First-principles data

layered CrLiO2, temperature: 300 / r2SCAN+U (remark: without scattering by spins) / largest principal value of the r2SCAN+U BTE lattice thermal conductivity tensor at 300 K 20.34 W/m·K / average lattice thermal conductivity of the isotopically pure crystal at 300 K (BTE, r2SCAN+U) 15.59 W/m·K / BTE-calculated LTC along the a axis at 300 K using r2SCAN+U 20.34 W/m·K / r2SCAN+U phonon thermal conductivity in the b direction at 300 K from the Boltzmann transport equation 20.34 W/m·K / κph ∥ c (300 K, BTE, r2SCAN with Hubbard U) 5.34 W/m·K